Crystal  Symmetry  System  Theory  Remark  Result
AgGaGeSiP4  I-4  temperature: 300, grain: 50  r2SCAN  -  κ$_L$,c(300 K) from DFT (r2SCAN) + phonon BTE 16.26 W/(m·K); fraction of bulk lattice thermal conductivity retained at a grain size of 50 nm at 300 K (r2SCAN) 25 %
Ti2VMoTe5  C2/m  -  r2SCAN+rVV10  -  maximum local moment m$_{max}$ 2.39 Bohr magnetons; magnetic polarization J 0.00 T; magnitude of the spin polarisation P at the Fermi energy 0.00 %
triclinic vanadium(III) bromide  No. 2  -  r2SCAN+U+rVV10  -  phonon free energy at 50 K 26 meV per atom; phonon free energy at 100 K 20 meV per atom; phonon free energy at 200 K -3 meV per atom; phonon free energy at 298 K -38 meV per atom; phonon free energy at 600 K -188 meV per atom; phonon free energy at 1000 K -447 meV per atom
orthorhombic Hf$_2$PbSiO$_8$  No. 35  -  PBEsol  doubtful  average high-frequency dielectric constant 5.420; directionally averaged long-wavelength refractive index 2.328